DFT results

Compound	Space group	System	Method	Result
cubic RbMnF₃(110) on a cubic AlAs(110) substrate	-	-	r²SCAN+rVV10	work of separation 1.24 J m-2; shortest interatomic distance across the interface 1.82 Å; interfacial dipole shift -1.27 eV
orthorhombic KGaH₂	Cmcm	n-type carriers	r²SCAN + SOC	thermoelectric power at 300 K and a carrier density of 1e+18 cm⁻³ -344 uV/K; thermoelectric power at 300 K and a carrier density of 1e+19 cm⁻³ -162 uV/K; thermoelectric power at 300 K and a carrier density of 1e+20 cm⁻³ -49 uV/K
monoclinic La₃CoPt	P2₁/c	-	r²SCAN	ΔHf -0.49 eV per atom
tetragonal Ba₄P₂O	I4/mmm	-	r²SCAN	volumetric mass density 4.68 g/cm3; energy relative to competing phases 13 meV/atom; cohesive energy (E_coh) 4.21 eV per atom